Simulation summary

| Compound | Symmetry | System | Method | Remark | Result | measured |
|---|---|---|---|---|---|---|
| CaWO4 | I41/a | interstitial O, in the growth that favours it most | r2SCAN with HSE06 band edges | further charges may be stable | defect formation energy at mid-gap 2.63 eV | - |
| MgPd3Ag | C2/c | - | r2SCAN | - | product of resistivity and electron mean free path along the least favourable axis 20.3 ×10⁻¹⁶ Ω m² | - |
| Sr₂ZnAg₄Ga₃ | P-4m2 | on the lattice of Sr2MgAg4Ga3 | r2SCAN | - | density of states N(E) averaged over approximately E_F ± 0.2 eV 0.510 states/eV per atom | - |
| V₅W₂Mo₅ | C2/m | - | r2SCAN | - | lightness in the CIE L*a*b* color space 81; color coordinate a* 0.00; b* value 1; C* 1 | - |
| Nd₄AsTe₃ | C2/m | - | r2SCAN+rVV10 | - | ρ_calc 7.02 g/cm³; energy above the convex hull of competing phases -4 meV atom⁻¹; electronic DOS g(E_F) 0.50 per eV per atom | - |
| MgCdSe₂ | P-4m2 | N replacing Se (NSe) | HSE06 | - | triple donor level (+3/+2) above E_v 0.02 eV; triple donor level (+3/+2) below E_c 2.47 eV; double donor level (+2/+1) above E_v 0.06 eV; double donor level (+2/+1) below E_c 2.44 eV; transition level (+1/−1) above E_v 0.53 eV; transition level (+1/−1) below E_c 1.97 eV | - |
| MgHgSn₂As₄ | I-4 | - | r2SCAN | - | elastic modulus C44 34.62 GPa; Poisson's ratio (Hill) 0.300; polycrystalline P-wave velocity 3.952 km/s; shear sound speed (polycrystalline) 2.113 km/s; θ_D from elastic constants 231.3 K | - |
| AgAuNiSn | P3m1 | - | PBEsol+DMFT | - | largest paramagnetic-state d-shell local moment at long times 0.059 μB; largest instantaneous d-shell magnetic moment 0.952 μB; quasi-particle mass in units of the bare band mass 1.239 | - |
| GaPO4 | I-4 | - | HSE06+BSE | - | binding energy of the lowest Q = 0 exciton 1.421 eV; photon energy of the first optically allowed exciton resonance 6.068 eV; index of refraction n at a wavelength of 589 nm accounting for electron-hole attraction 1.654 | GaPO4 (cristobalite type): refractive index 1.56 (at 589 nm) |
| TlEr₃Te₂ | Immm | - | r2SCAN+rVV10 | - | bulk modulus K 65 GPa | - |
| post-perovskite MgGeO₃ | Cmcm | Fe replacing Ge (FeGe), 1 in 6 | r2SCAN+rVV10 | - | total spin magnetic moment of the cell 4 μB; maximum spin magnetic moment on a single atom 3.271 μB | - |
| CaNiPd | Imma | - | r2SCAN | - | g(E_F) 0.65 per eV per atom | - |
| silver (111) [Fm-3m] deposited on gallium arsenate (0001) [P3₁21], fit 3 | - | - | r2SCAN+rVV10 | this method failed a lab check: work of separation | work of separation (WoS) 1.21 J m⁻² | - |
| RbZr₂Se₆ | Immm | - | r2SCAN+rVV10 | - | width of the hyperbolic region 1.60 eV; average interband ε₂ between 800 and 2500 nm 0.57 | - |
| Ca₂Cu₄AgGe₃ | P-4m2 | - | r2SCAN | - | real part of the relative permittivity at 633 nm -9.6; imaginary part of the dielectric constant at a wavelength of 633 nm 11 | - |
| Y₄ScAg₃ | Pmmm | - | r2SCAN | - | total magnetic moment per atom 0.05 μ_B/atom | - |
| amorphous Si85Y15 oxide | - | - | a learned potential | - | volumetric mass density 2.548 g/cm³; number density (ρ_N) 66.012 atoms/nm³; mean coordination number (CN) of cations 4.290 | - |
| interface between crystalline hafnium carbide and amorphous hafnium silicate, with 2 interfacial O atoms per nm² | - | - | r2SCAN | a learned potential made the glass | Φ_m of the separated electrode 4.836 eV; work per unit area to separate the interface without relaxation 1.577 J m⁻² | - |
| Ti₂Ir (101) | I4/mmm | Ti termination above Ir | r2SCAN | - | E_surf 2.56 J m⁻² | - |
| TiIrZn | Pnma | double counting: fixed, bands: r2scan, kelvin: 600 | r2SCAN+DMFT at 600 K with a fixed double counting | - | magnetic-ion contribution to the states at the poorer edge of the DMFT gap (0 if there is no gap or a wide band sets it) 0.00 % | - |
| Pd₃Ag₂Sb | Cmmm | - | PBEsol | doubtful: it relaxed to a cell whose proportions differ from the given one's by over 8% | volume 16.2 Å³/atom | - |
| Ca₃PdPt₆B₂ | R-3m | - | r2SCAN | - | average QTAIM charge of Ca 1.42 e; average QTAIM charge of Pd -0.51 e; average QTAIM charge of Pt -0.74 e; average QTAIM charge of B 0.35 e | - |
| Pt₃Si₄ (20-1) | C2/m | - | r2SCAN | - | work function 4.92 eV | - |
| BaY₂NiO₅ (010) | Immm | 2 O termination above BaY₂NiO, from the bulk band edges | r2SCAN+U | - | surface electron affinity χ 2.82 eV | - |